trigonal Al<sub>7</sub>BN<sub>8</sub> (space group #156) was studied in a fit to the RPA's screening (on r2SCAN's bands), where its inverse screening length equals 1.40 Å⁻¹.